DFT (r2SCAN) predicts that SrMgIrO6 (P312) has a total DOS at the Fermi energy calculated with SOC of 0.40 per eV per atom. DFT (r2SCAN) gives La₄Ag₂Au₅ (P2/m) a total DOS at the Fermi energy calculated with SOC of 0.68 per eV per atom. r2SCAN+rVV10 predicts that HgSe (P63/m) has a total DOS at the Fermi energy calculated with SOC of 0.008 per eV per atom. DFT (r2SCAN) predicts that Ba₂CuAu₃Ge₄ (P4̄m2) has a total DOS at the Fermi energy calculated with SOC of 0.41 per eV per atom. DFT (r2SCAN) predicts that La3Mg2Pt3 (P63/mcm) has a total DOS at the Fermi energy calculated with SOC of 0.60 per eV per atom and an atomization energy per atom with SOC of 4.75 eV per atom. DFT (r2SCAN) predicts that Cu2Au4GaSb (R-3m) has a total DOS at the Fermi energy calculated with SOC of 0.30 per eV per atom. DFT (r2SCAN) gives Ir2Ga13 (P-1) a total DOS at the Fermi energy calculated with SOC of 0.22 per eV per atom. DFT (r2SCAN) gives PdPt₄Zn₂ (R3̄m) a total DOS at the Fermi energy calculated with SOC of 0.56 per eV per atom. DFT (r2SCAN) predicts that BaIrPtGa₂ (P4/nmm) has a total DOS at the Fermi energy calculated with SOC of 0.44 per eV per atom. DFT (r2SCAN) gives Sr₃CuAu (C2/m) a total DOS at the Fermi energy calculated with SOC of 0.69 per eV per atom. DFT (r2SCAN) gives Zr₃BTe (Cmcm) a total DOS at the Fermi energy calculated with SOC of 0.39 per eV per atom. DFT (r2SCAN) gives Sc₃RhGa₂AlSn₂ (Amm2) a total DOS at the Fermi energy calculated with SOC of 0.29 per eV per atom. r2SCAN+rVV10 predicts that TlCuUSe₄ (P2₁/m) has a total DOS at the Fermi energy calculated with SOC of 0.17 per eV per atom. r2SCAN+rVV10 predicts that Au₂BiTe (R3̄m) has a total DOS at the Fermi energy calculated with SOC of 0.46 per eV per atom. DFT (r2SCAN) gives TiPt₄In (Cmcm) a total DOS at the Fermi energy calculated with SOC of 0.43 per eV per atom. r2SCAN+rVV10 gives YCu₂Te₃ (C2/m) a total DOS at the Fermi energy calculated with SOC of 0.41 per eV per atom. DFT (r2SCAN) predicts that Ho5Ir2 (C2/c) has a total DOS at the Fermi energy calculated with SOC of 0.80 per eV per atom. r2SCAN+rVV10 gives Ni2SbTe2 (P63/mmc) a total DOS at the Fermi energy calculated with SOC of 0.41 per eV per atom. DFT (r2SCAN) gives SrAu7In2Si2 (C2/m) a total DOS at the Fermi energy calculated with SOC of 0.37 per eV per atom. DFT (r2SCAN) gives W₂Fe₃Si (P6₃/mmc) a total DOS at the Fermi energy calculated with SOC of 0.51 per eV per atom and an atomization energy per atom with SOC of 5.75 eV per atom. r2SCAN+rVV10 predicts that PdCr₃Te₈ (R3̄m) has a total DOS at the Fermi energy calculated with SOC of 0.41 per eV per atom. DFT (r2SCAN) predicts that PtAu₂Zn₈ (C2/m) has a total DOS at the Fermi energy calculated with SOC of 0.28 per eV per atom. DFT (r2SCAN) gives Ca₄CeNp₃N₈ (R3̄m) a total DOS at the Fermi energy calculated with SOC of 0.04 per eV per atom. DFT (r2SCAN) predicts that CaMgPtGa (C2/m) has a total DOS at the Fermi energy calculated with SOC of 0.46 per eV per atom. DFT (r2SCAN) gives Ta₃IrN (Cmcm) a total DOS at the Fermi energy calculated with SOC of 0.62 per eV per atom and an atomization energy per atom with SOC of 7.59 eV per atom. r2SCAN+rVV10 predicts that Cu3GeTe4 (I-42m) has a total DOS at the Fermi energy calculated with SOC of 0.42 per eV per atom. DFT (r2SCAN) gives Sc₃NiIr₂ (Cmmm) a total DOS at the Fermi energy calculated with SOC of 0.45 per eV per atom and an atomization energy per atom with SOC of 5.79 eV per atom. DFT (r2SCAN) predicts that Ca₂Pd₆Sb (C2/m) has a total DOS at the Fermi energy calculated with SOC of 0.45 per eV per atom. r2SCAN+rVV10 gives NbNi2TeSe2 (P21/m) a total DOS at the Fermi energy calculated with SOC of 0.49 per eV per atom. DFT (r2SCAN) predicts that ordered Hf₃In₀.₈Al₀.₂ (P4/mmm) has a total DOS at the Fermi energy calculated with SOC of 0.74 per eV per atom. DFT (r2SCAN) predicts that PtCu2Sn4 (R-3m) has a total DOS at the Fermi energy calculated with SOC of 0.35 per eV per atom. DFT (r2SCAN) predicts that BaCaSn₃ (Cmce) has a total DOS at the Fermi energy calculated with SOC of 0.12 per eV per atom.